r²SCAN gives Pt4Ca2Si3Sb (space group P-4m2, no. 115) an energy above hull of 87 meV/atom, a cohesive energy of 5.24 eV/atom, a states at Fermi level of 0.39 per eV per atom, an unenhanced Sommerfeld coefficient of 9.2 mJ/(mol K²), a density of 9.47 g/cm³ and a formation energy with spin-orbit coupling of -0.878 eV/atom.
r²SCAN+U gives SnFeSr2O6 (space group P4/mmm, no. 123) an energy above hull of 42 meV/atom, a states at Fermi level of 0.07 per eV per atom, an unenhanced Sommerfeld coefficient of 1.6 mJ/(mol K²), a density of 5.94 g/cm³ and a formation energy with spin-orbit coupling of -2.359 eV/atom.
r²SCAN gives Hf4FeZn (space group P4/mcc) an energy above hull of 83 meV/atom, a cohesive energy of 5.35 eV/atom, a states at Fermi level of 0.93 per eV per atom, an unenhanced Sommerfeld coefficient of 13.14 mJ/(mol K²), a density of 12.19 g/cm³ and a formation energy with spin-orbit coupling of -0.088 eV/atom.
r²SCAN predicts that Mn12Ge5 (space group R32) has an energy above hull of 27 meV/atom, a cohesive energy of 3.56 eV/atom, a states at Fermi level of 0.62 per eV per atom, an unenhanced Sommerfeld coefficient of 24.8 mJ/(mol K²) and a density of 6.78 g/cm³.
r²SCAN gives NiHf4C2 (space group Cmcm, no. 63) an energy above hull of 33 meV/atom, a cohesive energy of 7.25 eV/atom, a states at Fermi level of 0.40 per eV per atom, an unenhanced Sommerfeld coefficient of 6.65 mJ/(mol K²), a density of 12.53 g/cm³ and a formation energy with spin-orbit coupling of -0.779 eV/atom.
r²SCAN+U predicts that Fe2Cu4Y2Sr4O15 (space group Fmmm, no. 69) has an energy above hull of 43 meV/atom, a states at Fermi level of 0.08 per eV per atom, an unenhanced Sommerfeld coefficient of 5.4 mJ/(mol K²) and a density of 5.74 g/cm³.
r²SCAN+U predicts that Mg6CrVO8 (space group P4/mmm) has an energy above hull of 89 meV/atom, a states at Fermi level of 0.04 per eV per atom, an unenhanced Sommerfeld coefficient of 1.6 mJ/(mol K²) and a density of 4.07 g/cm³.
r²SCAN predicts that Pt2MgSr2 (space group Immm, no. 71) has an energy above hull of 10 meV/atom, a cohesive energy of 4.16 eV/atom, a states at Fermi level of 0.44 per eV per atom, an unenhanced Sommerfeld coefficient of 5.15 mJ/(mol K²), a density of 7.94 g/cm³ and a formation energy with spin-orbit coupling of -0.792 eV/atom.
r²SCAN gives CaPtCuAl5 (space group Imm2) an energy above hull of 40 meV/atom, a cohesive energy of 4.30 eV/atom, a states at Fermi level of 0.24 per eV per atom, an unenhanced Sommerfeld coefficient of 4.64 mJ/(mol K²), a density of 5.09 g/cm³ and a formation energy with spin-orbit coupling of -0.592 eV/atom.
r²SCAN+rVV10 predicts that Fr2Al2Sb3 (space group C2/m) has an energy above hull of 31 meV/atom, a states at Fermi level of 0.22 per eV per atom, an unenhanced Sommerfeld coefficient of 3.64 mJ/(mol K²), a density of 5.50 g/cm³ and a formation energy with spin-orbit coupling of -0.380 eV/atom.
r²SCAN predicts that HfMnRu2 (space group Fm-3m) has an energy above hull of 51 meV/atom, a cohesive energy of 5.99 eV/atom, a states at Fermi level of 0.64 per eV per atom, an unenhanced Sommerfeld coefficient of 6.00 mJ/(mol K²), a density of 11.83 g/cm³ and a formation energy with spin-orbit coupling of -0.445 eV/atom.
r²SCAN gives PtPd6Mg (space group P4/mmm, no. 123) an energy above hull of 41 meV/atom, a cohesive energy of 4.25 eV/atom, a states at Fermi level of 1.29 per eV per atom, an unenhanced Sommerfeld coefficient of 24.32 mJ/(mol K²), a density of 11.81 g/cm³ and a formation energy with spin-orbit coupling of -0.252 eV/atom.
r²SCAN gives Al4Au6Ca (space group P-6m2, no. 187) an energy above hull of 47 meV/atom, a cohesive energy of 3.87 eV/atom, a states at Fermi level of 0.31 per eV per atom, an unenhanced Sommerfeld coefficient of 7.9 mJ/(mol K²), a density of 11.06 g/cm³ and a formation energy with spin-orbit coupling of -0.521 eV/atom.
r²SCAN gives Hf4Ti2C3P3 (space group C2/c) an energy above hull of 51 meV/atom, a cohesive energy of 6.83 eV/atom, a states at Fermi level of 0.46 per eV per atom, an unenhanced Sommerfeld coefficient of 13.1 mJ/(mol K²), a density of 9.05 g/cm³ and a formation energy with spin-orbit coupling of -1.175 eV/atom.
r²SCAN gives InAgCuCa (space group F-43m, no. 216) an energy above hull of 133 meV/atom, a cohesive energy of 3.02 eV/atom, a states at Fermi level of 0.41 per eV per atom, an unenhanced Sommerfeld coefficient of 3.88 mJ/(mol K²) and a density of 6.78 g/cm³.
r²SCAN predicts that PdNi2La4 (space group Cc, no. 9) has an energy above hull of 37 meV/atom, a cohesive energy of 4.53 eV/atom, a states at Fermi level of 0.78 per eV per atom, an unenhanced Sommerfeld coefficient of 12.81 mJ/(mol K²) and a density of 7.22 g/cm³.
r²SCAN gives VTi8Ge2 (space group C2/m, no. 12) an energy above hull of 97 meV/atom, a cohesive energy of 4.81 eV/atom, a states at Fermi level of 0.81 per eV per atom, an unenhanced Sommerfeld coefficient of 21.0 mJ/(mol K²) and a density of 5.24 g/cm³.
r²SCAN predicts that Sn2InAuBa (space group Imm2, no. 44) has an energy above hull of 1 meV/atom, a cohesive energy of 3.47 eV/atom, a states at Fermi level of 0.32 per eV per atom, an unenhanced Sommerfeld coefficient of 3.80 mJ/(mol K²), a density of 8.04 g/cm³ and a formation energy with spin-orbit coupling of -0.602 eV/atom.
r²SCAN gives Zn4AuCa (space group Cmcm, no. 63) an energy above hull of 122 meV/atom, a cohesive energy of 2.17 eV/atom, a states at Fermi level of 0.44 per eV per atom, an unenhanced Sommerfeld coefficient of 6.18 mJ/(mol K²), a density of 7.52 g/cm³ and a formation energy with spin-orbit coupling of -0.279 eV/atom.
r²SCAN gives Th4CSe3 (space group Cmmm, no. 65) an energy above hull of 47 meV/atom, a cohesive energy of 6.32 eV/atom, a states at Fermi level of 0.66 per eV per atom, an unenhanced Sommerfeld coefficient of 12.48 mJ/(mol K²), a density of 9.86 g/cm³ and a formation energy with spin-orbit coupling of -1.440 eV/atom.
r²SCAN predicts that AlZn4Pt3Sr2 (space group P-4m2, no. 115) has an energy above hull of 84 meV/atom, a cohesive energy of 3.67 eV/atom, a states at Fermi level of 0.40 per eV per atom, an unenhanced Sommerfeld coefficient of 9.3 mJ/(mol K²), a density of 8.91 g/cm³ and a formation energy with spin-orbit coupling of -0.632 eV/atom.
r²SCAN gives Co2V4N (space group Fd-3m, no. 227) an energy above hull of 3 meV/atom, a cohesive energy of 5.26 eV/atom, a states at Fermi level of 0.70 per eV per atom, an unenhanced Sommerfeld coefficient of 11.62 mJ/(mol K²) and a density of 7.13 g/cm³.
r²SCAN predicts that AuPd2Sr8 (space group C2/m, no. 12) has an energy above hull of 31 meV/atom, a cohesive energy of 2.75 eV/atom, a states at Fermi level of 0.64 per eV per atom, an unenhanced Sommerfeld coefficient of 16.6 mJ/(mol K²), a density of 4.02 g/cm³ and a formation energy with spin-orbit coupling of -0.390 eV/atom.
r²SCAN gives Zn2Au4MgSr (space group R-3m, no. 166) an energy above hull of 89 meV/atom, a cohesive energy of 3.00 eV/atom, a states at Fermi level of 0.34 per eV per atom, an unenhanced Sommerfeld coefficient of 6.40 mJ/(mol K²), a density of 10.74 g/cm³ and a formation energy with spin-orbit coupling of -0.484 eV/atom.